DFT results

With r2SCAN+rVV10, we obtain for AgSn2TeSe2 (Cmc2_1) a N_4d(EF) of Ag in states/(eV·Ag atom) of 0.077, a N_5s(EF) of Sn in states/(eV·Sn atom) of 0.24, a N_5p(EF) of Sn in states/(eV·Sn atom) of 0.21, a N_5s(EF) of Te in states/(eV·Te atom) of 0.017, a N_5p(EF) of Te in states/(eV·Te atom) of 0.57 and a N_4p(EF) of Se in states/(eV·Se atom) of 0.39.
With r2SCAN, we obtain for Sc3Ag2Zn (P4/mmm) a N_3d(EF) of Sc in states/(eV·Sc atom) of 0.95, a N_4d(EF) of Ag in states/(eV·Ag atom) of 0.062 and a N_3d(EF) of Zn in states/(eV·Zn atom) of 0.017.
With r2SCAN, we obtain for FePd8Zn2 (Immm) a N_3d(EF) of Fe in states/(eV·Fe atom) of 0.65, a N_4d(EF) of Pd in states/(eV·Pd atom) of 0.45 and a N_3d(EF) of Zn in states/(eV·Zn atom) of 0.009.
Calculations on PrAsSe (P4/nmm) with r2SCAN yield a N_5d(EF) of Pr in states/(eV·Pr atom) of 0.038, a N_4s(EF) of As in states/(eV·As atom) of 0.007, a N_4p(EF) of As in states/(eV·As atom) of 0.14 and a N_4p(EF) of Se in states/(eV·Se atom) of 0.23.
Calculations on La6Zn5Si (Cmmm) with r2SCAN yield a N_5d(EF) of La in states/(eV·La atom) of 1.14, a N_4f(EF) of La in states/(eV·La atom) of 0.13, a N_3d(EF) of Zn in states/(eV·Zn atom) of 0.014 and a N_3p(EF) of Si in states/(eV·Si atom) of 0.46.
With r2SCAN, we obtain for La4GaSnO (Cmcm) a N_2p(EF) of O in states/(eV·O atom) of 0.053.
With r2SCAN, we obtain for Ti6RhZn (Pm-3) a N_3d(EF) of Ti in states/(eV·Ti atom) of 0.89, a N_4d(EF) of Rh in states/(eV·Rh atom) of 0.25 and a N_3d(EF) of Zn in states/(eV·Zn atom) of 0.025.
Calculations on CaIr2In9 (P6/mmm) with r2SCAN yield a N_3d(EF) of Ca in states/(eV·Ca atom) of 0.27, a N_5d(EF) of Ir in states/(eV·Ir atom) of 0.37, a N_5s(EF) of In in states/(eV·In atom) of 0.066 and a N_5p(EF) of In in states/(eV·In atom) of 0.15.